When Tl2MgCr3F12 (space group R-3m) is calculated with r²SCAN+U, the shortest Cr–F bond length is 1.92 Å, the shortest Mg–F bond length is 1.97 Å and the shortest Tl–F bond length is 2.87 Å. When monoclinic Ca<sub>2</sub>Ge<sub>3</sub>Pt (space group Cm, no. 8) is calculated with r²SCAN, the Fermi-level density of states g(E<sub>F</sub>) in the presence of SOC is 0.24 per eV per atom.